DFT results

At the r2SCAN+rVV10 level, C14H28N2O8 in P-1 shows a G of 8.7 GPa, an elastic modulus of 23.0 GPa, a Poisson's ratio of 0.32, a density of 1.47 g/cm3, a hydrostatic bulk modulus of 20.1 GPa and an elastic anisotropy index Aᵁ of 3.5.
At the r²SCAN level, HfNiP in P-6m2 shows a G of 103 GPa, an elastic modulus of 262 GPa, a Poisson's ratio of 0.28, a density of 10.4 g/cm3, a hydrostatic bulk modulus of 190 GPa and an elastic anisotropy index Aᵁ of 0.12.
According to r²SCAN, Ca2Ge3 in P21/m has a G of 41 GPa and an elastic modulus of 99 GPa.
At the r2SCAN+U level, MnFe2Sb2(PO4)6 in R-3 shows a G of 48.6 GPa, an elastic modulus of 119 GPa, a Poisson's ratio of 0.23, a density of 3.69 g/cm3, a hydrostatic bulk modulus of 68.6 GPa and an elastic anisotropy index Aᵁ of 0.77.
At the r²SCAN level, LaScZn2In2 in P3m1 shows a G of 48.8 GPa, an elastic modulus of 118 GPa, a Poisson's ratio of 0.21, a density of 6.56 g/cm3, a hydrostatic bulk modulus of 67.3 GPa and an elastic anisotropy index Aᵁ of 0.17.
At the r²SCAN level, LiPbP3O9 in P-1 shows a G of 27.0 GPa, an elastic modulus of 68.1 GPa, a Poisson's ratio of 0.26, a density of 4.21 g/cm3, a hydrostatic bulk modulus of 42.2 GPa and an elastic anisotropy index Aᵁ of 1.9.
According to r²SCAN, MgMnCu4 in F-43m has a G of 49.8 GPa, an elastic modulus of 131 GPa, a Poisson's ratio of 0.31, a density of 6.83 g/cm3, a hydrostatic bulk modulus of 115 GPa and an elastic anisotropy index Aᵁ of 0.36.
At the r²SCAN level, LaIr2B2C in I4/mmm shows a G of 79.4 GPa, an elastic modulus of 213 GPa, a Poisson's ratio of 0.34, a density of 11.7 g/cm3, a hydrostatic bulk modulus of 227 GPa and an elastic anisotropy index Aᵁ of 0.77.
Experimentally, InO(OH) (Pmn21) has a density of 6.25 g/cm³ (X-ray density). According to r²SCAN, InO(OH) in Pmn21 has a G of 67.4 GPa, an elastic modulus of 173 GPa, a Poisson's ratio of 0.28, a density of 6.12 g/cm3, a hydrostatic bulk modulus of 132 GPa and an elastic anisotropy index Aᵁ of 0.32.
According to r²SCAN, ScWCr4 in F-43m has a G of 86.1 GPa, an elastic modulus of 229 GPa, a Poisson's ratio of 0.33, a density of 8.89 g/cm3, a hydrostatic bulk modulus of 227 GPa and an elastic anisotropy index Aᵁ of 0.09.
According to r²SCAN, Y2RhSb in Pnma has a G of 31 GPa and an elastic modulus of 80 GPa.
At the r²SCAN level, Cu3GaS4 in P-43m shows a G of 29 GPa and an elastic modulus of 77 GPa.